Computed values

1. Sn₅Se₄Te [I4/mmm]: DFT-LDA volume of the unit cell (20 atoms) 533.3 Å³
2. GaAl₂B₃N₆ [P3m1]: GGA-PBEsol volume of the conventional unit cell (Z = 1) 99.72 Å³
3. CaSnBi₂O₈ [Immm]: MACE-MPA-0+D3(BJ) (machine-learned potential) unit cell volume 684.9 Å³, number of atoms in the cell 48
4. InAl₆P₂Sb₅ [R3m]: GGA-PBEsol cell volume (hexagonal axes, 42 atoms) 1147 Å³, volume per atom 27.32 Å³
5. TlNi₃ScHf₃Te₈ [Pm]: r²SCAN volume of the unit cell (16 atoms) 506.1 Å³
6. Cs2AgF3 [Immm]: r2SCAN+rVV10 unit cell volume 270.7 Å³, number of formula units Z 2
7. InGa₅P₆ [R3]: SCAN unit cell volume (hexagonal axes, Z = 3) 765.7 Å³
8. alpha-Mn2V2O7 [P-1]: r2SCAN+U unit cell volume 562.3 Å³, number of formula units Z 4